First-principles data

Crystal, Symmetry, System, Functional, Remark, Result, expt.
Pt4Pd4Te, "I4/mmm, No. 139", -, r2SCAN meta-GGA, -, unscreened plasma energy of free electrons 4.52 eV; least unscreened plasma energy over polarisations 4.20 eV; lowest plasmon 20.35 eV; plasmonic quality −ε1/ε2 at 633 nm 0.73; sunlight absorbed by an opaque piece 28 %; daylight through a 10 nm film 19 %, -
MgCaB14(1 1 0) surface, "Imma, No. 74", "top layer half a layer of Mg, then 2 B, from the bulk band edges", r2SCAN meta-GGA, -, surface electron affinity 3.76 eV, -
BN, F-43m, N on B's site, r2SCAN with HSE06 band edges, -, emission width at 300 K (hole capture at charge 0) 0.74 eV, -
AuCoSe2, "R-3m, No. 166", -, r2SCAN + SOC, "The undoped crystal's own electrons and holes change the coefficient by 10 μV/K or more up to 10²⁰ per cm³ at 300 K, up to 10²⁰ at 600 K and up to 10²¹ at 900 K, and the second set's often at heavier doping and lower temperature too. Those values, of which some even have their sign reversed, hang on the overlap, and on giving electrons and holes the same relaxation time. r2SCAN can close a real gap. HSE06 gives these bands a gap of 0.36 eV", undoped conductivity over relaxation time (300 K) 12 ×10¹⁸ per Ω m s; undoped conductivity over relaxation time (600 K) 16 ×10¹⁸ per Ω m s; undoped conductivity over relaxation time (900 K) 22 ×10¹⁸ per Ω m s, -
CrGeSbO6, P42nm, -, r2SCAN+U shifted to the HSE06 gap, -, onset of direct absorption at 1 per μm 4.64 eV; calculated onset above band gap 0.88 eV; onset of direct absorption at 10 per μm 5.45 eV; direct absorption at 589 nm 0.00 per μm; efficiency of an ideal solar cell 0.5 μm thick by direct absorption 0.0 %, -
Mo3WTe2S6, "P-6m2, No. 187", at 300 K, r2SCAN+rVV10, -, frequency below which heat is carried in 100 nm grains (50%) 108 cm-1; frequency below which heat is carried in 100 nm grains (90%) 161 cm-1, -
Al2V4CN, "P-3m1, No. 164", -, r2SCAN meta-GGA, -, field gradient Vzz (Al) -3.51 ×10²¹ V/m²; field gradient's asymmetry (Al) 0.00; quadrupole coupling size (Al) 12.4 MHz; highest NQR line (Al) 3.73 MHz; field gradient Vzz (C) 0.17 ×10²¹ V/m²; field gradient's asymmetry (C) 0.00, -
YN, "P6_3/mmc, No. 194", -, r2SCAN+rVV10, -, density 5.02 g/cm³; energy above competing phases 129 meV/atom; cohesive energy 6.48 eV/atom, "YN (Fm-3m): cohesive energy = 1197 kJ/mol, or 6.203 eV per atom (heats of formation); YN (cubic, Fm-3m): density = 5.87 g/cm³"
PdMnN2, "I-42d, No. 122", -2.4% uniaxial strain along [100], r2SCAN meta-GGA, -, lattice constant c 8.531 Å; density 7.102 g/cm³; mean distance to the nearest neighbour 1.851 Å; shortest distance from N to its first shell of neighbours 1.764 Å; longest distance from N to its first shell of neighbours 1.781 Å; mean transverse strain 1.106 %, -
NpRh2Li3Se6, "C2/m, No. 12", -, r2SCAN meta-GGA, -, formation energy -1.12 eV/atom, -
La2Pd2GeBi, "P-6m2, No. 187", -, r2SCAN meta-GGA, -, resistivity times mean free path along worst axis 63.7 ×10⁻¹⁶ Ω m², -
InNa2CsCl6, "R3, No. 146", -, GGA-PBEsol, -, shear modulus (Hill average) 6.14 GPa; Young's modulus (Hill average) 16.26 GPa; elastic constant C11 24.19 GPa; elastic constant C12 12.00 GPa; elastic constant C13 9.95 GPa, -
CaB2C2, "I4/mcm, No. 140", "indium substitutional on calcium, 1 in 8", PET-OMat-S (machine-learned potential), -, substitution energy 4.12 eV, -
K3Hg2ZnF9, P-3m1, -, r2SCAN meta-GGA, -, energy above hull 38 meV/atom; cohesive energy 3.22 eV/atom; density 5.07 g/cm³; formation energy with spin-orbit coupling -2.351 eV/atom, -
Bi0.2Lu1.8Sn2O7, "Fd-3m, No. 227", randomly substituted solid solution, r2SCAN meta-GGA, -, mixing energy 0.2 meV/atom; interaction parameter 0.011 eV per shared site; density 8.50 g/cm³; volume above Vegard's law 0.0 %, -
cubic HgF2, -, -, r2SCAN + SOC, "The undoped crystal's own electrons and holes change the coefficient by 10 μV/K or more up to 10¹⁸ per cm³ at 900 K, and the second set's often at heavier doping and lower temperature too. Those values hang on the gap, and on giving electrons and holes the same relaxation time. r2SCAN usually makes a gap too narrow. HSE06 gives these bands a gap of 2.48 eV", undoped conductivity over relaxation time (600 K) 0.00021 ×10¹⁸ per Ω m s; undoped conductivity over relaxation time (900 K) 0.014 ×10¹⁸ per Ω m s, -
SeBr2, "Fd-3m, No. 227", -, r2SCAN+rVV10, -, nearest neighbours (Se–Br) 2.57 Å, -
UTlO3Cl, "P2_1/m, No. 11", -, HSE06 hybrid DFT, -, calculated least direct gap 3.46 eV; calculated band gap with spin-orbit coupling 3.04 eV; calculated least direct gap with spin-orbit coupling 3.06 eV, -
Zn4O3S, "I-42m, No. 121", -, r2SCAN meta-GGA, -, distance to the next valence band 0.00 eV, -
SnO, Pmn21, -, r2SCAN+D3(BJ), -, electron effective mass 0.35 m_e, -
TiSc3, "P6_3/mmc, No. 194", -, r2SCAN meta-GGA, -, width of hyperbolic range 0.00 eV; mean interband ε2 from 800 to 2500 nm 27, -
ZnBeMg2S4, "R3m, No. 160", -, r2SCAN meta-GGA, without LO-TO splitting, highest zone-center phonon 625 cm-1, -
Ca3OSe2, "C2/c, No. 15", -, r2SCAN meta-GGA, -, formation energy -2.52 eV/atom, -
alpha-quartz GeO2, P3121, vacancy of Ge next to interstitial H, PBE0, v_Ge–H_i(+1) can rearrange into a lower defect; v_Ge–H_i can rearrange into a lower defect, transition level above valence band (+1/0) 2.68 eV, -
FrCm(SeO4)2, "P-3, No. 147", -, r2SCAN shifted to the HSE06 gap, -, onset of direct absorption at 1 per μm 5.71 eV; calculated onset above band gap 0.21 eV; onset of direct absorption at 10 per μm 6.43 eV; direct absorption at 589 nm 0.00 per μm; efficiency of an ideal solar cell 0.5 μm thick by direct absorption 0.0 %, -
non-crystalline (ZrO2)0.782(Y2O3)0.117(HfO2)0.101, -, -, r2SCAN+rVV10, a learned potential made the glass, density 5.80 g/cm³, -
V3O4F2, "P2_1, No. 4", -, r2SCAN+U, -, electron mass (along b) 7.2 m_e; electron mass (at 2° from [10−1]) 12 m_e; electron mass (at 20° from [101]) 19 m_e, -
Nb3ZrC4, "R-3m, No. 166", -, "PBEsol+DMFT at 600 K with a fixed double counting, paramagnetic", -, "paramagnet's gap by DMFT 0.0 eV; mass enhancement by DMFT 1.05; electronic heat capacity coefficient γ by DMFT, per formula unit 6.9 mJ/(mol K²); largest instantaneous local moment along one axis by DMFT 1.66 μB; paramagnet's largest lasting local moment along one axis by DMFT 0.08 μB", -
BiCo2BP2O10, P21/m, at 300 K, r2SCAN+U, -, lattice thermal conductivity (a) 3.5 W/(m K); lattice thermal conductivity (b) 3.1 W/(m K); lattice thermal conductivity (c) 3.6 W/(m K), -
Pt2Mg5, "P-1, No. 2", "neutral magnesium vacancy (next to 8 Mg and 4 Pt), 28-atom cell, Pt-rich", r2SCAN-L, doubtful: it includes the strain energy of another functional's geometry, formation energy 0.38 eV, -
MgPd2Y3, "P4/mmm, No. 123", -, DFT-LDA, -, density of states within about 0.4 eV of the Fermi level 0.767 states/eV per atom, -
AuCN, "P6mm, No. 183", -, r2SCAN and r2SCAN+rVV10, -, highest polar longitudinal frequency 2290 cm-1, -